Stillinger-Weber (force field) gives Zn4STe3 in #160 a volume of the conventional unit cell (hexagonal axes, 24 atoms) of 627.1 Å³.

AM05 predicts that KLi2Sb in R-3m has a unit cell volume (hexagonal axes) of 335.4 Å³ and a number of atoms in the cell of 12.

PET-OMat-S (machine-learned potential) gives MgHfO3 in R-3 a unit cell volume (hexagonal axes, Z = 6) of 351.4 Å³.

MACE-MPA-0 (machine-learned potential) predicts that Ga4NPAs2 in Pm has a unit cell volume of 157.4 Å³ and a number of formula units Z of 1.

PET-MAD-S 1.6 (machine-learned potential) predicts that Nb2C in Pnma has a conventional cell volume (12 atoms) of 169.4 Å³ and a volume per atom of 14.12 Å³.

SevenNet-l3i5+D3(BJ) (machine-learned potential) gives Ca2ScBiO6 in #14 a unit cell volume (20 atoms) of 260.0 Å³ and a volume per atom of 13.00 Å³.

SevenNet-l3i5 (machine-learned potential) predicts that Ti4AuIn3 in #123 has a unit cell volume (8 atoms) of 150.7 Å³.

optB88-vdW gives Y3B2 in #166 a volume of the conventional unit cell (hexagonal axes) of 340.5 Å³ and a number of atoms in the cell of 15.

DFT-r2SCAN predicts that LaIrSb2 in P4/nmm has a volume of the conventional unit cell of 200.4 Å³ and a number of atoms in the cell of 8.

DFT-r2SCAN predicts that Pd3Te2 in #155 has a unit cell volume (hexagonal axes) of 323.0 Å³ and a number of formula units Z of 3.

r²SCAN+U predicts that copper manganite in #212 has a unit-cell volume of 584.1 Å³ and a number of atoms in the cell of 56.

DFT-r2SCAN predicts that Mn2SbAs in #187 has a volume of the unit cell of 78.48 Å³ and a number of formula units Z of 1.